Simulation summary

crystal  space group  method  remark  enthalpy of formation [eV atom⁻¹]
tetragonal InKSe2  I4/mcm  SCAN  doubtful: it includes the strain energy of another functional's geometry  -1.07
monoclinic Mo2MnI8  C2/m  r2SCAN+U+rVV10  -  -0.48